First-principles data

Pd2Pt5Si3 [Cmc21] / DFT (r2SCAN) / (ρλ)_max (worst transport axis) 29.7 ×10⁻¹⁶ Ω m²
FrK₂CoO₂ [I4/mmm, no. 139] / DFT (r2SCAN) / antiferromagnetic ordering temperature 2.1 K / TMF 8.6 K / TCW -28 K